{"compound": "CeAu2Si2", "space_group": "I4/mmm, no. 139", "method": "PBE", "cell volume V [Å³]": 192.6, "number of atoms in the cell": 10}
{"compound": "Pb2ZrSnO6", "space_group": "P4mm, no. 99", "method": "SevenNet-0 (machine-learned potential)", "volume of the unit cell [Å³]": 147.0, "number of atoms in the cell": 10}
{"compound": "SmTa3O9", "space_group": "Pmc21, no. 26", "method": "r2SCAN", "volume of the unit cell (52 atoms) [Å³]": 702.5, "volume per atom [Å³]": 13.51}
{"compound": "tetragonal lanthanum oxyfluoride", "method": "PBEsol+SOC", "volume of the conventional unit cell (6 atoms) [Å³]": 93.29, "volume per atom [Å³]": 15.55}
{"compound": "TaV2Sn2C2", "space_group": "P-3m1", "method": "PBEsol", "unit cell volume [Å³]": 99.75, "number of atoms in the cell": 7, "volume per atom [Å³]": 14.25}
{"compound": "Ru4Ge3Si", "space_group": "R3", "method": "SevenNet-0+D3(BJ) (machine-learned potential)", "unit cell volume (hexagonal axes) [Å³]": 328.1, "number of formula units Z": 3}
{"compound": "YFe6Ga6", "space_group": "Immm", "method": "r2SCAN", "cell volume [Å³]": 369.7, "number of atoms in the cell": 26, "volume per atom [Å³]": 14.22}
{"compound": "FeInNpO6", "space_group": "P42nm, no. 102", "method": "r2SCAN+U", "volume of the unit cell (Z = 2) [Å³]": 225.2, "volume per atom [Å³]": 12.51}
{"compound": "Ag3CuSi2Te6", "space_group": "P1, no. 1", "method": "r2SCAN+rVV10", "unit-cell volume [Å³]": 344.6, "number of atoms in the cell": 12}
{"compound": "Sn3SSe5", "space_group": "R3, no. 146", "method": "PET-OMat-S+D3(BJ) (machine-learned potential)", "volume of the conventional unit cell (hexagonal axes) [Å³]": 682.0, "number of formula units Z": 3}
{"compound": "Hf2Zn3Al3", "space_group": "Pmmm, no. 47", "method": "PBEsol", "unit-cell volume [Å³]": 128.2, "number of atoms in the cell": 8, "volume per atom [Å³]": 16.02}
{"compound": "CoGaSn", "space_group": "F-43m, no. 216", "method": "PET-OMAD-S (machine-learned potential)", "unit cell volume (Z = 4) [Å³]": 200.8}
{"compound": "Ag2SnTe3", "space_group": "C2/m", "method": "r2SCAN+rVV10", "cell volume [Å³]": 628.8, "number of formula units Z": 4}
{"compound": "In4GeS4", "space_group": "Pa-3, no. 205", "method": "r2SCAN", "unit cell volume (Z = 8) [Å³]": 1863}
{"compound": "gallium(III) nitride", "method": "B3LYP", "unit cell volume [Å³]": 46.72, "number of atoms in the cell": 4}
{"compound": "Na2O", "space_group": "Pn-3m", "method": "PET-OMat-S (machine-learned potential)", "cell volume [Å³]": 129.2, "number of formula units Z": 2, "volume per atom [Å³]": 21.54}